Computed values

r2SCAN+D4 run on PtTe2 (#164) finished: unit-cell volume (3 atoms) = 75.45 Å³, volume per atom = 25.15 Å³
PBE run on Bi4PO4Cl (#12) finished: cell volume = 390.1 Å³, number of atoms in the cell = 20